Simulation summary

1. GaAl3P3Sb (Cm): HSE06 hybrid DFT unit cell volume 359.9 Å³, number of atoms in the cell 16
2. FeCo3 (Pm-3m): MEAM (force field) unit cell volume (4 atoms) 45.35 Å³
3. MgWMoO4 (Ima2): r2SCAN+U unit cell volume (Z = 4) 335.7 Å³
4. YScTl2Se4 (P2/m): vdW-DF-cx unit cell volume (8 atoms) 217.8 Å³
5. RbNaCd2P2 (P4mm): DFT (PBEsol) unit cell volume 151.2 Å³, number of atoms in the cell 6
6. LaSnPb2 (P4/mmm): rev-vdW-DF2 unit cell volume (4 atoms) 122.4 Å³, volume per atom 30.60 Å³
7. TiGeO4 (Cmmm): rigid-ion Morse (force field) unit cell volume 119.1 Å³, number of formula units Z 2
8. L12 ScPt3: r2SCAN meta-GGA unit cell volume 62.92 Å³, number of formula units Z 1, volume per atom 15.73 Å³
9. NaCl-type AlSb: PET-MAD-S 1.6 (machine-learned potential) unit cell volume (Z = 4) 187.9 Å³
10. Mg2CdZnSe4 (I-42m): r2SCAN+D3(BJ) unit cell volume (16 atoms) 408.2 Å³
11. BaLuP2O8 (P-3m1): DFT (PBEsol) unit cell volume 186.1 Å³, number of atoms in the cell 12
12. Li32Ta31VO64 (P-6m2): r2SCAN meta-GGA unit cell volume (128 atoms) 1208 Å³, volume per atom 9.440 Å³
13. La8Ru2Zn (C2/m): r2SCAN meta-GGA unit cell volume (Z = 2) 738.1 Å³, volume per atom 33.55 Å³
14. PbHg2ZnTe4 (P-4m2): r2SCAN+rVV10+SOC unit cell volume (8 atoms) 283.2 Å³
15. SnGe3S4 (Cm): DFT (PBE) (remark: doubtful: it relaxed to a cell whose proportions differ from the given one's by over 8%) unit cell volume (16 atoms) 378.4 Å³, volume per atom 23.65 Å³
16. ScGaO3 (P6_3cm): PBE0 unit cell volume 325.5 Å³, number of formula units Z 6